Simulation summary

[HSE06 + SOC] CaZnGe in P-6m2: undoped conductivity over relaxation time (300 K) = 80 ×10¹⁸ per Ω m s, undoped conductivity over relaxation time (600 K) = 81 ×10¹⁸ per Ω m s, undoped conductivity over relaxation time (900 K) = 84 ×10¹⁸ per Ω m s
[r2SCAN + SOC] RhBr3 in C2/m (remark: The undoped crystal's own electrons and holes change the coefficient by 10 μV/K or more up to 10¹⁸ per cm³ at 900 K, and the second set's often at heavier doping and lower temperature too. Those values hang on the gap, and on giving electrons and holes the same relaxation time. r2SCAN usually makes a gap too narrow. HSE06 gives these bands a gap of 2.49 eV): undoped conductivity over relaxation time (best conducting, 900 K) = 0.0024 ×10¹⁸ per Ω m s, undoped conductivity over relaxation time (second, 900 K) = 0.0017 ×10¹⁸ per Ω m s, undoped conductivity over relaxation time (third, 900 K) = 0.0017 ×10¹⁸ per Ω m s